DFT results

Bi2In4S9 in P-3c1, No. 165, F-on-S substitution, 12g site at (0.03, 0.38, 0.92), under growth conditions most favorable to the defect / r²SCAN with HSE06 band edges (remark: further charges may be stable) / formation energy E_f of the defect with charge +1 for a Fermi level at the top of the valence band -0.90 eV / formation energy E_f of the defect with charge -1 for a Fermi level at the top of the valence band 2.79 eV
Pd6AuSb2 in C2/m, No. 12 / DFT (r2SCAN) / resistivity–mean free path product along the worst axis 21.0 ×10⁻¹⁶ Ω m²
Ag2In2SiS6 in Cc, No. 9 / r²SCAN+rVV10 / formation energy from the elements -0.64 eV atom⁻¹
Ag6CrSiO8 in I41/amd, holes / HSE06 + spin-orbit coupling / thermopower at 900 K for a doping level of 1e+18 cm⁻³ -110 μV/K / thermopower at 900 K for a doping level of 1e+19 cm⁻³ 388 μV/K / thermopower at 900 K for a doping level of 1e+20 cm⁻³ 267 μV/K / thermopower at 900 K for a doping level of 1e+21 cm⁻³ 82 μV/K
AlRuAs in P4/nmm, No. 129 / DFT-LDA / theoretical band-gap energy 0.00 eV
Pb(OH)I in Pnma, I vacancy / r²SCAN with HSE06 band edges / E(+/0) - E_VBM 2.81 eV / E_CBM - E(+/0) 0.87 eV
Pb0.5Ca0.5SnO3/Pb0.5Ba0.5TiO3 heterojunction, coherently strained to (001)-oriented SrTiO3 / a dielectric-dependent hybrid + spin-orbit coupling / valence band offset Ev(first layer) − Ev(second layer) -0.181 eV / theoretical band gap Eg of the first layer 3.514 eV / theoretical band gap Eg of the second layer 2.465 eV
rhombohedral CrCl3 in R-3, No. 148 / r²SCAN+U+rVV10 / interlayer slip barrier per unit area 0.96 meV Å⁻²